At the r2SCAN+D3(BJ)-ATM level, La2Sc3P4As (space group Imm2) shows a unit cell volume of 453.1 Å³ and a number of formula units Z of 2.

At the r2SCAN meta-GGA level, Nb2MoO8 (space group Cmm2, #35) shows a unit cell volume (Z = 2) of 308.0 Å³.

At the PET-OMat-S (machine-learned potential) level, GaAlNAs (space group R3m) shows a unit cell volume (hexagonal axes) of 197.9 Å³ and a number of formula units Z of 3.

At the rigid-ion Morse (force field) level, MgSc2SiO6 (space group P-6m2, #187) shows a unit cell volume (10 atoms) of 112.9 Å³.

According to SevenNet-l3i5+D3(BJ) (machine-learned potential), Ca2SF2 (space group I4/mmm, #139) has a unit cell volume (10 atoms) of 163.5 Å³.

According to N12, InGa6P3Sb4 (space group R3m, #160) has a unit cell volume (hexagonal axes, Z = 3) of 1068 Å³.

At the DFT (PBEsol) level, SnCu (space group P4/nmm, #129) shows a unit cell volume of 73.62 Å³ and a number of atoms in the cell of 4.

According to r2SCAN meta-GGA, PbMg2N2 (space group P-3m1, #164) has a unit cell volume (Z = 1) of 72.53 Å³.